Q: What does r²SCAN give for Ti3Cu4/InAlP2(001)?
A: The interface energy per unit area is -0.61 J/m^2.

Q: What does r²SCAN give for scandium monosilicide/indium phosphide (110)?
A: The interface energy per unit area is -0.08 J/m^2.

Task: estimate the r²SCAN result for lithium/zinc selenide (001).
Answer: interface energy per unit area -3.78 J/m^2

Q: What does r²SCAN give for calcium/c-BN(001)?
A: The interface energy per unit area is 1.31 J/m^2.

Task: estimate the r²SCAN result for YIr2/germanium(111).
Answer: interface energy per unit area 0.49 J/m^2